Simulation summary

At the PBEsol level, tetragonal O2Sc2Sn [No. 139] shows a cell volume V (10 atoms) of 166.2 Å³.
According to PBEsol, rhombohedral IrMg2O6Zn [No. 146] has a cell volume V (hexagonal axes, Z = 3) of 313.6 Å³.
At the MACE-MPA-0 (machine-learned potential) level, rhombohedral MgO6Sn2Zn [No. 146] shows a cell volume V (hexagonal axes) of 353.9 Å³ and a number of formula units Z of 3.
According to GFN1-xTB (tight binding), trigonal CGe3Si8 [No. 156] has a cell volume V (12 atoms) of 248.2 Å³.
At the MACE-MPA-0 (machine-learned potential) level, monoclinic ordered Zr0.5Ti0.5O2 [No. 7] shows a cell volume V (12 atoms) of 136.5 Å³.
At the PET-OMAD-S (machine-learned potential) level, Pb3Sn2SeTe4 [R3m] shows a cell volume V (hexagonal axes, 30 atoms) of 942.6 Å³.
At the r2SCAN level, tetragonal AlGa3P4 [No. 115] shows a cell volume V of 162.7 Å³ and a number of formula units Z of 1.
According to r²SCAN+rVV10, orthorhombic IPoSc [No. 59] has a cell volume V (Z = 2) of 208.9 Å³ and a volume per atom of 34.81 Å³.
According to r2SCAN, tetragonal Bi2MgPb [No. 123] has a cell volume V (Z = 1) of 117.1 Å³ and a volume per atom of 29.27 Å³.
At the PBEsol level, hexagonal CSi [No. 194] shows a cell volume V (4 atoms) of 33.40 Å³.
According to PBEsol, orthorhombic CoGeMo [No. 62] has a cell volume V of 156.4 Å³ and a number of formula units Z of 4.
According to r2SCAN, hexagonal Al9As2CsSi7Th6 [No. 187] has a cell volume V of 564.8 Å³ and a number of formula units Z of 1.
According to r²SCAN+rVV10, monoclinic C5H13Cl3N2Zn [No. 4] has a cell volume V (48 atoms) of 508.8 Å³ and a volume per atom of 10.60 Å³.
According to r2SCAN, trigonal AgCl6HgRh [No. 163] has a cell volume V of 421.6 Å³ and a number of formula units Z of 2.
According to r2SCAN, trigonal AsMg6 [No. 147] has a cell volume V of 1301 Å³ and a number of atoms in the cell of 56.
According to r2SCAN, monoclinic Ag4Ca3Pd2 [No. 12] has a cell volume V (18 atoms) of 397.8 Å³.
According to r²SCAN+rVV10, cubic PbPoSr3Te3 [No. 221] has a cell volume V (Z = 1) of 296.5 Å³.
According to r2SCAN, hexagonal F6K2Th [No. 189] has a cell volume V of 142.4 Å³ and a number of atoms in the cell of 9.
According to r²SCAN+rVV10, rhombohedral KPPb [No. 160] has a cell volume V (hexagonal axes) of 277.0 Å³ and a number of atoms in the cell of 9.
At the PET-OMAD-S (machine-learned potential) level, orthorhombic AgCaSb [No. 62] shows a cell volume V of 287.6 Å³ and a number of formula units Z of 4.
At the GAM level, monoclinic BiMg2Pd3 [No. 12] shows a cell volume V (Z = 2) of 222.3 Å³.
At the r2SCAN level, hexagonal AsAuCa [No. 194] shows a cell volume V of 134.2 Å³, a number of formula units Z of 2 and a volume per atom of 22.37 Å³.
At the PET-MAD-S 1.6 (machine-learned potential) level, SnZr3 [I4/mmm] shows a cell volume V of 177.9 Å³, a number of atoms in the cell of 8 and a volume per atom of 22.23 Å³.
At the PET-MAD-S 1.6 (machine-learned potential) level, orthorhombic C3HfTa2 [No. 63] shows a cell volume V (24 atoms) of 275.7 Å³ and a volume per atom of 11.49 Å³.